First-principles data

According to r²SCAN+rVV10, TaPt2S2Se4 (P3m1) has a conventional cell volume of 192.4 Å³, a number of atoms in the cell of 9 and a volume per atom of 21.38 Å³.

At the WC level, AgI (F-43m) shows a conventional cell volume of 268.7 Å³ and a number of formula units Z of 4.

According to DFT (PBE), NaBH4 (R-3m) has a conventional cell volume (hexagonal axes, Z = 6) of 335.9 Å³.

At the HSE12 level, BaAgGe3 (I4mm) shows a conventional cell volume of 229.5 Å³ and a number of atoms in the cell of 10.